{"compound": "orthorhombic O3TiZn", "space_group": "Cmc2_1, orthorhombic", "system": "(010) surface plane, slab thickness = 13.7 Å", "method": "r2SCAN", "surface electron affinity [eV]": 3.73}
{"compound": "hexagonal AuCl2K", "space_group": "P6_3/mmc, hexagonal", "system": "(11-20) surface plane, slab thickness = 7.4 Å", "method": "MS1", "surface electron affinity [eV]": 1.96}
{"compound": "wolframite-type NbO4Sc", "space_group": "P2/c, monoclinic", "system": "(001) surface plane, outermost layer O, subsurface O and ScNb, from the bulk band edges", "method": "HSE06", "surface electron affinity [eV]": 3.06}
{"compound": "SiTe2", "space_group": "Ibam", "system": "(110) surface, ending in Te over Te and 2 Si, from the bulk band edges", "method": "r2SCAN+rVV10", "surface electron affinity [eV]": 4.79}
{"compound": "monoclinic F6MgSn2", "space_group": "P2_1/c, monoclinic", "system": "(010) surface plane, outermost layer F, subsurface F and SnF, from the bulk band edges", "method": "r2SCAN", "surface electron affinity [eV]": 2.59}
{"compound": "orthorhombic Cs2O4W", "space_group": "Pnma, orthorhombic", "system": "(001) surface plane, outermost layer Cs, subsurface 2 O, from the bulk band edges", "method": "HSE06", "surface electron affinity [eV]": 0.06}
{"compound": "GdBiO4", "space_group": "C2/c", "system": "(021) surface, ending in half a plane of O over O, half a plane of O and O, from the bulk band edges", "method": "r2SCAN", "surface electron affinity [eV]": 5.33}
{"compound": "monoclinic C4F12N2O8S4Zn", "space_group": "P2_1/c, monoclinic", "system": "(001) surface plane, outermost layer F (out of NOF), subsurface F, CF, NO (out of NOF), S, OF, S, O, C, O, ZnF4, O, C, O, S, OF, S and NOF, from the bulk band edges", "method": "HSE06", "surface electron affinity [eV]": 1.32}
{"compound": "BaCaCdAsBi", "space_group": "Cmc21", "system": "(110) surface, 8.9 Å film", "method": "LDA", "surface electron affinity [eV]": 2.87}
{"compound": "ordered Hf0.5Zr0.5O2", "space_group": "Cmmm, orthorhombic", "system": "(110) surface plane, outermost layer O, subsurface Zr, from the bulk band edges", "method": "HSE06", "surface electron affinity [eV]": 3.28}
{"compound": "orthorhombic Al2BaO4", "space_group": "P2_12_12_1, orthorhombic", "system": "(101) surface plane, outermost layer O, subsurface 2 Al, from the bulk band edges", "method": "r2SCAN", "surface electron affinity [eV]": 2.21}
{"compound": "monoclinic ordered Ga0.75Al0.25N", "space_group": "Cm, monoclinic", "system": "(010) surface plane, slab thickness = 4.7 Å", "method": "PBE0@PBE", "surface electron affinity [eV]": 3.33}
{"compound": "monoclinic Li5NbO5", "space_group": "C2/m, monoclinic", "system": "(110) surface plane, outermost layer a half layer of O, subsurface 2 Li, from the bulk band edges", "method": "HSE06", "surface electron affinity [eV]": 1.99}
{"compound": "rhombohedral Fe2O12S3", "space_group": "R-3, rhombohedral", "system": "(10-14) surface plane, outermost layer O, subsurface Fe2O3, from the bulk band edges", "method": "HSE06", "surface electron affinity [eV]": 5.30}
{"compound": "Ra2PdO3", "space_group": "Immm", "system": "(001) surface, 13.5 Å film", "method": "r2SCAN+SOC", "surface electron affinity [eV]": 1.77}
{"compound": "orthorhombic S2TeTl2", "space_group": "Cmc2_1, orthorhombic", "system": "(110) surface plane, slab thickness = 17.8 Å", "method": "r2SCAN", "surface electron affinity [eV]": 3.55}